DFT results

Formula	Space group	Method	Result
NbCoAl2	P4/mmm, #123	r2SCAN meta-GGA	unsigned quadrupole coupling constant (QCC) of Co 28.7 MHz; position of the highest-frequency peak in the cobalt NQR spectrum 6.15 MHz; EFG tensor eigenvalue V_zz for Al -0.94 ×10²¹ V/m²; η of the EFG at Al 0.00; unsigned quadrupole coupling constant (QCC) of Al 3.34 MHz; position of the highest-frequency peak in the aluminum NQR spectrum 1.00 MHz
MgZr2F10	C2/c, #15	r2SCAN meta-GGA	unsigned quadrupole coupling constant (QCC) of Zr 23.0 MHz; position of the highest-frequency peak in the zirconium NQR spectrum 6.30 MHz
Cs(NH3)2Te	C2/c	r2SCAN+rVV10	unsigned quadrupole coupling constant (QCC) of N 3.59 MHz; position of the highest-frequency peak in the nitrogen NQR spectrum 2.73 MHz; EFG tensor eigenvalue V_zz for Te 68.8 ×10²¹ V/m²; η of the EFG at Te 0.25
ScHfSn4	Amm2, #38	r2SCAN meta-GGA	unsigned quadrupole coupling constant (QCC) of Hf 289 MHz; position of the highest-frequency peak in the hafnium NQR spectrum 62.0 MHz
LaNiRhGa	R3m	r2SCAN meta-GGA	unsigned quadrupole coupling constant (QCC) of Ga 45.0 MHz; position of the highest-frequency peak in the gallium NQR spectrum 22.5 MHz
ScNiCu2	I-4m2, #119	r2SCAN meta-GGA	unsigned quadrupole coupling constant (QCC) of Ni 1.24 MHz; position of the highest-frequency peak in the nickel NQR spectrum 0.620 MHz
LiBa2GaO4	P21/m, #11	r2SCAN meta-GGA	unsigned quadrupole coupling constant (QCC) of Ga 10.0 MHz; position of the highest-frequency peak in the gallium NQR spectrum 5.02 MHz
PbGa2I2Br2	C2/m, #12	r2SCAN+rVV10	unsigned quadrupole coupling constant (QCC) of Br 67.5 MHz; position of the highest-frequency peak in the bromine NQR spectrum 33.8 MHz
La2ScPt4Ga3	P-4m2, #115	r2SCAN meta-GGA	unsigned quadrupole coupling constant (QCC) of Sc 11.6 MHz; position of the highest-frequency peak in the scandium NQR spectrum 2.48 MHz
Cs2RbK2ReO6	C2/m	r2SCAN meta-GGA	unsigned quadrupole coupling constant (QCC) of Rb 54.0 MHz; position of the highest-frequency peak in the rubidium NQR spectrum 27.7 MHz; EFG tensor eigenvalue V_zz for K 4.10 ×10²¹ V/m²; η of the EFG at K 0.01; unsigned quadrupole coupling constant (QCC) of K 5.98 MHz; position of the highest-frequency peak in the potassium NQR spectrum 2.99 MHz
Rb2NaAcBr6	P21/c, #14	r2SCAN+rVV10	unsigned quadrupole coupling constant (QCC) of Na 0.442 MHz; position of the highest-frequency peak in the sodium NQR spectrum 0.242 MHz; EFG tensor eigenvalue V_zz for Ac 2.92 ×10²¹ V/m²; η of the EFG at Ac 0.47
CuAl2Si2O7F2	Pnma, #62	r2SCAN+U	unsigned quadrupole coupling constant (QCC) of Al 2.36 MHz; position of the highest-frequency peak in the aluminum NQR spectrum 0.672 MHz; EFG tensor eigenvalue V_zz for Si 1.72 ×10²¹ V/m²; η of the EFG at Si 0.19; EFG tensor eigenvalue V_zz for F 10.3 ×10²¹ V/m²; η of the EFG at F 0.09
TiNi4Ga3	P4/mmm	r2SCAN meta-GGA	unsigned quadrupole coupling constant (QCC) of Ni 4.60 MHz; position of the highest-frequency peak in the nickel NQR spectrum 2.31 MHz
VAu3Al	P-1, #2	r2SCAN meta-GGA	unsigned quadrupole coupling constant (QCC) of Al 0.913 MHz; position of the highest-frequency peak in the aluminum NQR spectrum 0.269 MHz
NaBaTaS4	P21/c, #14	r2SCAN+rVV10	unsigned quadrupole coupling constant (QCC) of Ba 31.6 MHz; position of the highest-frequency peak in the barium NQR spectrum 16.7 MHz; EFG tensor eigenvalue V_zz for Ta -5.27 ×10²¹ V/m²; η of the EFG at Ta 0.71; unsigned quadrupole coupling constant (QCC) of Ta 404 MHz; position of the highest-frequency peak in the tantalum NQR spectrum 81.8 MHz
Y3Ru2Ga	P4/mmm, #123	r2SCAN meta-GGA	unsigned quadrupole coupling constant (QCC) of Ga 3.27 MHz; position of the highest-frequency peak in the gallium NQR spectrum 1.63 MHz
TiTaSi2As2	P4mm, #99	r2SCAN meta-GGA	unsigned quadrupole coupling constant (QCC) of Ta 796 MHz; position of the highest-frequency peak in the tantalum NQR spectrum 171 MHz; EFG tensor eigenvalue V_zz for Si -4.13 ×10²¹ V/m²; η of the EFG at Si 0.06
Tb3CuGeSe7	P63, #173	r2SCAN meta-GGA	unsigned quadrupole coupling constant (QCC) of Ge 6.58 MHz; position of the highest-frequency peak in the germanium NQR spectrum 1.10 MHz
Mg3Pt3In	R-3m	r2SCAN meta-GGA	unsigned quadrupole coupling constant (QCC) of In 262 MHz; position of the highest-frequency peak in the indium NQR spectrum 43.7 MHz
Sc3Co2ZnIn3	P-6, #174	r2SCAN meta-GGA	unsigned quadrupole coupling constant (QCC) of Zn 14.9 MHz; position of the highest-frequency peak in the zinc NQR spectrum 4.48 MHz; EFG tensor eigenvalue V_zz for In 5.94 ×10²¹ V/m²; η of the EFG at In 0.76; unsigned quadrupole coupling constant (QCC) of In 111 MHz; position of the highest-frequency peak in the indium NQR spectrum 17.6 MHz
Mg2Co2Ga	Immm, #71	r2SCAN meta-GGA	unsigned quadrupole coupling constant (QCC) of Co 30.9 MHz; position of the highest-frequency peak in the cobalt NQR spectrum 6.43 MHz; EFG tensor eigenvalue V_zz for Ga 15.0 ×10²¹ V/m²; η of the EFG at Ga 0.68; unsigned quadrupole coupling constant (QCC) of Ga 62.2 MHz; position of the highest-frequency peak in the gallium NQR spectrum 33.4 MHz
BaSr2Cr2O8	C2, #5	r2SCAN+U	unsigned quadrupole coupling constant (QCC) of Sr 43.2 MHz; position of the highest-frequency peak in the strontium NQR spectrum 7.19 MHz; EFG tensor eigenvalue V_zz for Cr 8.38 ×10²¹ V/m²; η of the EFG at Cr 0.56; unsigned quadrupole coupling constant (QCC) of Cr 30.4 MHz; position of the highest-frequency peak in the chromium NQR spectrum 16.0 MHz
La2MnIr4Si3	P-4m2, #115	r2SCAN meta-GGA	unsigned quadrupole coupling constant (QCC) of Mn 21.0 MHz; position of the highest-frequency peak in the manganese NQR spectrum 6.31 MHz
Sc3Ni2In	P4/mmm, #123	r2SCAN meta-GGA	unsigned quadrupole coupling constant (QCC) of In 146 MHz; position of the highest-frequency peak in the indium NQR spectrum 24.4 MHz
ScNi2RhB	P4/mmm, #123	r2SCAN meta-GGA	unsigned quadrupole coupling constant (QCC) of Ni 3.14 MHz; position of the highest-frequency peak in the nickel NQR spectrum 1.74 MHz; EFG tensor eigenvalue V_zz for Rh -5.35 ×10²¹ V/m²; η of the EFG at Rh 0.00; EFG tensor eigenvalue V_zz for B -0.06 ×10²¹ V/m²; η of the EFG at B 0.00
Y2CoNiAl4	Amm2	r2SCAN meta-GGA	unsigned quadrupole coupling constant (QCC) of Ni 8.46 MHz; position of the highest-frequency peak in the nickel NQR spectrum 4.32 MHz
Ta3V2Ru	P4/mmm, #123	r2SCAN meta-GGA	unsigned quadrupole coupling constant (QCC) of Ru 58.8 MHz; position of the highest-frequency peak in the ruthenium NQR spectrum 17.6 MHz
ScZrN	P-6m2, #187	r2SCAN meta-GGA	unsigned quadrupole coupling constant (QCC) of N 0.071 MHz; position of the highest-frequency peak in the nitrogen NQR spectrum 0.053 MHz
Sr2Au3Al4Sb	P-4m2, #115	r2SCAN meta-GGA	unsigned quadrupole coupling constant (QCC) of Sb 287 MHz; position of the highest-frequency peak in the antimony NQR spectrum 86.0 MHz
SrInGa2	Pnma	r2SCAN meta-GGA	unsigned quadrupole coupling constant (QCC) of In 83.7 MHz; position of the highest-frequency peak in the indium NQR spectrum 13.0 MHz
CaAg5In	I-4m2, #119	r2SCAN meta-GGA	unsigned quadrupole coupling constant (QCC) of In 65.4 MHz; position of the highest-frequency peak in the indium NQR spectrum 10.9 MHz
Sc2IrAl3	P63/mmc, #194	r2SCAN meta-GGA	unsigned quadrupole coupling constant (QCC) of Al 5.72 MHz; position of the highest-frequency peak in the aluminum NQR spectrum 1.68 MHz